Calculated properties

When a Te vacancy defect (VTe) in BeZn3Te4 in I-42m is calculated with r2SCAN+rVV10 with HSE06 band edges (remark: further charges may be stable), the E_ZPL (hole capture, initial charge -2) is 1.59 eV, the reorganization energy for hole capture by the q = -2 defect is 0.47 eV, the average phonon energy ⟨ħω⟩ for hole trapping at a defect of charge -2 is 20 meV, the classical barrier for nonradiative hole capture in charge state -2 is 0.68 eV, the emission peak energy for radiative hole capture in charge state -2 is 1.12 eV and the photoluminescence linewidth at 300 K for recombination of a valence-band hole with the defect in charge state -2 is 0.37 eV.